Computed values

Compound, Space group, Theory, Result
V2Ir3Al, "P4/mmm, no. 123", DFT (r2SCAN), volume of the conventional unit cell 82.02 Å³; number of atoms in the cell 6
AgSbS16F6, "C2/c, no. 15", r2SCAN+D3(BJ), cell volume (96 atoms) 2054 Å³
ordered Ta0.5Nb0.5C, "Imm2, no. 44", DFT (PBEsol), conventional cell volume 90.56 Å³; number of atoms in the cell 8
Pt3NiGe2Si2, Pm, revPBE, unit-cell volume (16 atoms) 251.6 Å³; volume per atom 15.72 Å³
TiRhSn, P63/mmc, OFR2, conventional cell volume (6 atoms) 99.30 Å³
WSe2, "R-3m, no. 166", r2SCAN+rVV10, "unit cell volume (hexagonal axes, 18 atoms) 371.5 Å³"
Zr2TiO6, P-3m1, rigid-ion Morse (force field), unit cell volume 96.19 Å³; number of formula units Z 1; volume per atom 10.69 Å³
Ga4N3As, P3m1, DFT (PBEsol), unit cell volume 109.9 Å³; number of formula units Z 1
KNaTaNbO6, "Pmmm, no. 47", DFT (LDA), conventional cell volume 121.9 Å³; number of atoms in the cell 10
BeCd3STe3, "P3m1, no. 156", DFT (r2SCAN), unit cell volume (Z = 1) 239.7 Å³; volume per atom 29.96 Å³
BaLaCu4, "P6/mmm, no. 191", rev-vdW-DF2, unit cell volume 134.4 Å³; number of formula units Z 1; volume per atom 22.39 Å³
Ir2Cu3Al3, "P3m1, no. 156", SevenNet-0 (machine-learned potential), cell volume (Z = 1) 116.6 Å³